DFT results

r2SCAN run on Mg5Rh2Ir [I4/mmm] finished: conventional cell volume (16 atoms) = 250.4 Å³
PET-OMat-S (machine-learned potential) run on Mg3Pb [P6_3/mmc] finished: cell volume V (Z = 2) = 192.8 Å³
PET-OMAD-S (machine-learned potential) run on zinc-blende germanium carbide finished: volume of the unit cell = 95.09 Å³, number of atoms in the cell = 8, volume per atom = 11.89 Å³
PET-OMAD-S (machine-learned potential) run on Cd2ZnSe3 [I-4m2] finished: unit-cell volume = 313.3 Å³, number of atoms in the cell = 12
r2SCAN run on Li4Mg2Pt3Ge3 [P3m1] finished: unit cell volume (Z = 1) = 173.8 Å³
r2SCAN+rVV10 run on zinc telluride [P-3m1] finished: conventional cell volume (4 atoms) = 113.0 Å³, volume per atom = 28.26 Å³
r2SCAN+U run on K2AgMoF6 [Fm-3m] finished: cell volume = 685.2 Å³, number of formula units Z = 4
BEEF-vdW run on CrB-type YGe finished: unit cell volume (8 atoms) = 183.4 Å³, volume per atom = 22.92 Å³